formula	space group	method	result
triclinic In2CrF6	P-1	r2SCAN+U	effective mass of holes in a direction inclined at 8° to [1−11] 3.8 m_e; effective mass of holes in a direction inclined at 15° to [111] 32 m_e; effective mass of holes in a direction inclined at 16° to [1−1−1] 45 m_e
orthorhombic Na2AgPbF8	Cmmm	r²SCAN	effective hole mass parallel to a 16 m_e
monoclinic SrPuO2(TeO3)2	C2/m	r2SCAN+rVV10	hole effective mass along b 9.0 m_e; hole effective mass mh* at 19° from the (100) normal 26 m_e; mh* (19° from c) 42 m_e
triclinic CsSnSeS2	P-1	r2SCAN+rVV10	effective mass of holes in a direction inclined at 19° to [111] 1.3 m_e; effective mass of holes in a direction inclined at 16° to [01−1] 3.5 m_e; effective mass of holes in a direction inclined at 10° to [1−1−1] 10 m_e
monoclinic Na3SmDy2Se6	C2/m	r2SCAN+rVV10	effective hole mass parallel to a 0.62 m_e; hole effective mass along b 0.62 m_e; hole effective mass perpendicular to the ab plane 2.2 m_e
monoclinic Ca2AgP	P21/m	r²SCAN	hole effective mass mh* at 5° from the (100) normal 0.34 m_e; mh* (5° from c) 0.44 m_e; hole effective mass along b 2.0 m_e
Li5CrBr2Cl6	Cmmm	r2SCAN+U	effective hole mass parallel to a 0.73 m_e; hole effective mass along b 6.3 m_e
triclinic C16H12N2NiO8S4	P-1	r2SCAN+rVV10	hole effective mass at 2° from the a axis 11 m_e
monoclinic YNMO (Y2NiMnO6)	C2/m	r2SCAN+U	hole effective mass along b 0.59 m_e; mh* (4° from c) 0.63 m_e; hole effective mass mh* at 4° from the (100) normal 11 m_e
tetragonal Fr2PbI2Cl2	I4/mmm	r2SCAN+rVV10	ab-plane hole mass 0.43 m_e
BaAgSb	P63/mmc	r2SCAN+rVV10	ab-plane hole mass 0.12 m_e; effective hole mass along the crystallographic c axis 0.61 m_e
trigonal KAl(SeO4)2	P-3	r²SCAN	ab-plane hole mass 4.1 m_e; effective hole mass along the crystallographic c axis 3.1 m_e
rhombohedral BiAuIn4Se8	R3m	r2SCAN+rVV10	ab-plane hole mass 1.6 m_e; effective hole mass along the crystallographic c axis 1.1 m_e
monoclinic Rb2SrThS4	P2/m	r2SCAN+rVV10	hole effective mass mh* at 13° from the (100) normal 1.1 m_e; hole effective mass along b 1.1 m_e; mh* (13° from c) 2.7 m_e
RuAsP	Pmn21	r²SCAN	effective hole mass along the crystallographic c axis 0.70 m_e; hole effective mass along b 0.78 m_e; effective hole mass parallel to a 1.4 m_e
tetragonal FeGeMoO6	P42nm	r2SCAN+U	ab-plane hole mass 4.0 m_e; effective hole mass along the crystallographic c axis 48 m_e
tetragonal Rb2GaF5	P4/mmm	r²SCAN	ab-plane hole mass 13 m_e
monoclinic PdV3O9	C2/c	r²SCAN	mh* (2° from c) 2.4 m_e; hole effective mass along b 3.6 m_e; hole effective mass mh* at 2° from the (100) normal 17 m_e
monoclinic NaBa2AcTe4	P2/m	r2SCAN+rVV10	effective mass of holes in a direction inclined at 3° to [101] 0.71 m_e; hole effective mass along b 1.3 m_e; effective mass of holes in a direction inclined at 2° to [10−1] 1.9 m_e
monoclinic BiZnF5	C2/c	r²SCAN	effective hole mass mh along the reciprocal axis a* 0.85 m_e; hole effective mass along b 1.7 m_e; effective hole mass along the crystallographic c axis 15 m_e